Computed values

With r²SCAN+U, we obtain for CaMn4O8 in C2/m an elastic constant C11 of 195 GPa, an elastic constant C12 of 54.4 GPa, an elastic constant C13 of 21.0 GPa, an elastic constant C22 of 312 GPa, an elastic constant C23 of 32.5 GPa and an elastic constant C33 of 120 GPa.
With r²SCAN, we obtain for SrNi6P2 in Cmmm an elastic constant C44 of 38.8 GPa, an elastic constant C55 of 68.6 GPa and an elastic constant C66 of 109 GPa.
With r²SCAN, we obtain for La3In4Ga2 in C2/m an elastic constant C11 of 96.1 GPa, an elastic constant C12 of 43.8 GPa, an elastic constant C13 of 26.4 GPa, an elastic constant C22 of 130 GPa, an elastic constant C23 of 27.9 GPa and an elastic constant C33 of 122 GPa.
With r²SCAN+U, we obtain for cotunnite-type MnF2 in Pnma an elastic constant C44 of 32.4 GPa, an elastic constant C55 of 14.1 GPa and an elastic constant C66 of 46.2 GPa.